DFT results

Q: What does HSEsol give for spinel CdCr2O4 [Fd-3m] (remark: the highest polar mode's)?
A: The νTO(Γ) is 620 1/cm.

Measurements on MnO (Fm-3m) find a zone-centre TO phonon of 262 cm⁻¹ (main resonance of two-oscillator fit, IR reflectivity oscillator fit).
Task: estimate the HSEsol result for rock-salt MnO [Fm-3m].
Answer: νTO(Γ) 259 1/cm

Task: estimate the HSE06 result for 2H-WSe2 [P63/mmc] (remark: the highest polar mode's).
Answer: νTO(Γ) 319 1/cm

Task: estimate the PBE+D3 result for Nd2O7Zr2 [Fd-3m] (remark: the highest polar mode's).
Answer: νTO(Γ) 486 1/cm